DFT results

## Sr4CdSi7 (R3)
DFT (r2SCAN) results
total magnetic moment: 0.00 μB/formula unit

## K2CuFeF6 (Fm-3m)
DFT (r2SCAN) results
total magnetic moment per formula unit: 0.00 μB

## MgV2Rh3 (No. 123)
DFT (r2SCAN) results
remark: other calculations of this phase find no net moment
net moment per formula unit: 2.08 μB

## Mn2Cr3AlSe8 (No. 166)
HSE12 results
magnetic moment: 19.00 μB per formula unit

## Li2CaZrF8 (No. 2)
hybrid DFT (HSE06) results
total magnetic moment: 0.00 μB per formula unit

## CsTlMnCl6 (No. 216)
PBE+U results
total magnetization: 0.00 μB per formula unit

## CF4 (No. 15)
r2SCAN+D4 results
magnetic moment: 0.00 μB/formula unit

## Y5Sn3 (No. 140)
DFT (r2SCAN) results
total spin moment: 3.49 μB/formula unit

## LuCuSe2 (No. 62)
DFT (r2SCAN) results
magnetic moment per formula unit: 0.00 μB

## FeCo5Ga2 (No. 139)
DFT (r2SCAN) results
magnetic moment: 11.0 μB/formula unit

## Ca3Th2PuN6 (No. 12)
DFT (r2SCAN) results
magnetic moment: 0.00 μB per formula unit

## HfVGaN (No. 164)
DFT (r2SCAN) results
total magnetic moment: 0.00 μB per formula unit

## MgV3O7 (No. 62)
r2SCAN+U results
remark: the magnetic order is undecided
net moment per formula unit: 0.00 μB

## Pb2(SO3)(SO4) (No. 6)
DFT (r2SCAN) results
total magnetic moment per formula unit: 0.00 μB

## FePd4Au5 (C2/m)
DFT (r2SCAN) results
magnetic moment per formula unit: 3.99 μB

## VTi3S4Te4 (No. 156)
rMS-RPBEl results
remark: another spin order may be lower
total magnetic moment per formula unit: 1.22 μB